Compound	Symmetry	Method	Result
trigonal KAgPdF$_6$	P312	r²SCAN	unit cell volume 156.2 Å³; number of formula units Z 1; volume per atom 17.36 Å³
monoclinic Zr$_2$TiNi$_3$PdAs$_4$	Pm	r²SCAN	unit cell volume (11 atoms) 177.4 Å³; volume per atom 16.13 Å³
rocksalt CaS	-	GGA-PBE	unit cell volume 186.2 Å³; number of atoms in the cell 8
rhombohedral W$_2$O$_3$	R-3c	GGA-PBEsol	unit cell volume (hexagonal axes) 316.1 Å³; number of formula units Z 6; volume per atom 10.54 Å³
tetragonal In$_4$GeO$_3$	I4/mmm	GGA-PBEsol	unit cell volume (16 atoms) 262.4 Å³
monoclinic LiMnTiO$_4$	C2/c	r2SCAN+U	unit cell volume (28 atoms) 296.8 Å³
rhombohedral Ti$_4$Cd$_5$N$_3$	R-3m	r²SCAN	unit cell volume (hexagonal axes, Z = 3) 528.5 Å³
tetragonal InSbSe$_2$	P4/mmm	HSE	unit cell volume (4 atoms) 102.6 Å³
Pa3P4	I-43d	r²SCAN	unit cell volume (28 atoms) 570.4 Å³; volume per atom 20.37 Å³
orthorhombic CO$_2$	Pbcn	r²SCAN	unit cell volume 181.4 Å³; number of formula units Z 4; volume per atom 15.12 Å³
hexagonal BaAu$_2$	P6/mmm	HSE	unit cell volume 86.35 Å³; number of atoms in the cell 3
γ-Mg$_2$SiO$_4$	-	PET-OMAD-S (machine-learned potential)	unit cell volume 528.8 Å³; number of atoms in the cell 56